Simulation summary

r²SCAN+rVV10 run on cubic CdS (110)/Cu2O (110), fit 2 finished: work of separation = 1.03 J/m², shortest distance across = 2.11 Å